First-principles data

Rb3Fe(PO4)2 (C2/m) was studied in HSE06, where its maximum absolute local magnetic moment on Fe (atomic-sphere integration) equals 4.14 μB.

C5H4AgF3N2O3S (C2/c) was studied in r2SCAN+rVV10, where its formation energy equals -0.6 eV per atom.

CePrBr5 (P2_1/m) was studied in HSE06 (remark: 4f levels left out), where its calculated energy gap equals 0.8 eV.

Tin on the scandium site (site 2 of 3) in Sc3InN4 (Pmmn) (1 in 12) was studied in PET-OMat-S (machine-learned potential), where its ΔE_sub equals 4.8 eV.

TaAlPt4 (F-43m) was studied in HSE06 (remark: without LO-TO splitting), where its highest phonon wavenumber at q = 0 (without LO–TO splitting) equals 309 cm-1.

In2AsN (P4/mmm) (at 2 GPa) was studied in PBEsol, where its density of states within about 0.2 eV of the Fermi energy equals 0.440 states/eV per atom and its mean Fermi velocity ⟨vF⟩ equals 5.469 10⁵ m/s.

VCrP (Ima2) was studied in r2SCAN, where its mean V Bader volume equals 9.6 Å^3, its mean Cr Bader volume equals 10.2 Å^3 and its mean P Bader volume equals 15.9 Å^3.

Within r2SCAN with HSE06 band edges, tin on the thallium site in KTlO2 (R-3m) (in the growth that favours it most) (remark: further charges may be stable) is found to have a formation energy with the Fermi level at midgap of -1.09 eV.

Within r2SCAN+rVV10, a-Al25Ti7.3La6.2O61.5 (remark: a learned potential made the glass) is found to have a Cahill minimum lattice thermal conductivity at 300 K of 1.2 W/mK, a κ_min (Cahill-Pohl, high-T limit) of 1.4 W/mK, a longitudinal sound velocity of 6.49 km s⁻¹ and a transverse sound speed cT of 3.44 km s⁻¹.

Within r2SCAN, the (100) surface of γ-Ge3N4 (Fd-3m) (ending in half a plane of Ge over Ge2N4, from the bulk band edges) is found to have a conduction band minimum below the vacuum level of 3.8 eV.

Within r2SCAN, Ca4AsCl5 (C2/m) is found to have a magnetic moment per atom of 0.0 μB/atom.

Tl3Ba2PaS6 (C2/m) was studied in r2SCAN+rVV10, where its Tl 6s orbital occupancy per atom equals 1.9, its Tl 6s-band center vs. VBM (occupied states) equals -3.92 eV, its Tl 6p orbital occupancy per atom equals 0.9, its Ba 5p orbital occupancy per atom equals 6.0, its Ba 5p-band center vs. VBM (occupied states) equals -12.14 eV and its Pa 6d orbital occupancy per atom equals 2.8.